At the DFT (r2SCAN) level, Cu2Sn (P4/nmm) (remark: metallic, and in good metals electrons carry most of the heat) shows an electronic thermal conductivity κ_e at 300 K estimated using the Wiedemann-Franz law of 120 W m-1 K-1, a Pugh's ductility index (B/G) of 2.72, a P-wave velocity V_P of 4.24 km/s, a sound velocity v_T (shear mode) of 2.11 km/s, a Debye sound velocity v_D of 2.36 km/s, a T_Debye of 281 K and a lower limit of lattice thermal conductivity of 0.75 W m-1 K-1. At the DFT (r2SCAN) level, Nb₂Ni (I4/mcm) (remark: metallic, and in good metals electrons carry most of the heat) shows an electronic thermal conductivity κ_e at 300 K estimated using the Wiedemann-Franz law of 13 W m-1 K-1, a Pugh's ductility index (B/G) of 3.08, a P-wave velocity V_P of 5.78 km/s, a sound velocity v_T (shear mode) of 2.75 km/s, a Debye sound velocity v_D of 3.10 km/s, a T_Debye of 369 K and a lower limit of lattice thermal conductivity of 1.0 W m-1 K-1. According to DFT (r2SCAN), Hf₃SnC (Cmcm) (remark: metallic, and in good metals electrons carry most of the heat) has an electronic thermal conductivity κ_e at 300 K estimated using the Wiedemann-Franz law of 26 W m-1 K-1, a Pugh's ductility index (B/G) of 1.74, a P-wave velocity V_P of 4.58 km/s, a sound velocity v_T (shear mode) of 2.61 km/s, a Debye sound velocity v_D of 2.90 km/s, a T_Debye of 329 K and a lower limit of lattice thermal conductivity of 0.79 W m-1 K-1.